* ZnSc₃C₄ [Immm]: r²SCAN DOS(EF) 0.23 per eV per atom
* Ga₂La₄Ge₅ [P2/m]: r²SCAN DOS(EF) 0.34 per eV per atom
* Ni3Pd3Pt2 [Immm]: r²SCAN DOS(EF) 1.23 per eV per atom
* FeCo6Ga3 [P21/m]: r²SCAN DOS(EF) 0.27 per eV per atom
* In₂Au₃Ba₈ [Cmmm]: r²SCAN DOS(EF) 0.98 per eV per atom
* SnNi₃S₄ [C2]: r²SCAN DOS(EF) 0.19 per eV per atom
* Au₅Cu₅Ca₂ [Pmmm]: r²SCAN DOS(EF) 0.34 per eV per atom
* NiAlSi [Pnma]: r²SCAN DOS(EF) 0.30 per eV per atom
* Pd9InAl2 [P4/mmm]: r²SCAN DOS(EF) 0.73 per eV per atom
* SnIn₂Au₂ [Cmcm]: r²SCAN DOS(EF) 0.33 per eV per atom
* CuNi₃C [Pm3̄m]: r²SCAN DOS(EF) 0.56 per eV per atom
* NiHoSi₂ [Cmcm]: r²SCAN DOS(EF) 0.33 per eV per atom
* LaCu2SnSb [P4/nmm]: r²SCAN DOS(EF) 0.10 per eV per atom
* RhCoCr₂ [I4/mmm]: r²SCAN DOS(EF) 0.86 per eV per atom
* ZrSc₆Y₂ [P6̄2m]: r²SCAN DOS(EF) 1.20 per eV per atom
* Au₁₅Ag₂Ca₂ [R3̄m]: r²SCAN DOS(EF) 0.24 per eV per atom
* InY [Cmcm]: r²SCAN DOS(EF) 0.62 per eV per atom
* TaW2Mo [F-43m]: r²SCAN DOS(EF) 0.44 per eV per atom
* InAu₂AgMg₂Y₃ [Amm2]: r²SCAN DOS(EF) 0.63 per eV per atom
* Hf2Rh5GaB2 [P4/mbm]: r²SCAN DOS(EF) 0.38 per eV per atom
* Sn₂NiCa [Cmcm]: r²SCAN DOS(EF) 0.33 per eV per atom
* Li4ScNp3S8 [R-3m]: r²SCAN DOS(EF) 0.010 per eV per atom
* scandium monotelluride [P4/nmm]: r2SCAN+rVV10 DOS(EF) 0.61 per eV per atom
* CrTiB₄ [P6/mmm]: r²SCAN DOS(EF) 0.29 per eV per atom
* AlIrTa [I4mm]: r²SCAN DOS(EF) 0.56 per eV per atom
* TiTaV4 [F-43m]: r²SCAN DOS(EF) 1.81 per eV per atom
* Ir₂Y₅Sb [I4/mcm]: r²SCAN DOS(EF) 0.83 per eV per atom
* InNbTa₂ [P4/mmm]: r²SCAN DOS(EF) 0.45 per eV per atom
* Pd₄MnTi [C2/m]: r²SCAN DOS(EF) 0.47 per eV per atom
* Ga₃Ir₂Ba₃ [Cmcm]: r²SCAN DOS(EF) 0.58 per eV per atom
* AlGaMgGe [Pm]: r²SCAN DOS(EF) 0.27 per eV per atom
* Ca2MgPt4Si3 [P-4m2]: r²SCAN DOS(EF) 0.49 per eV per atom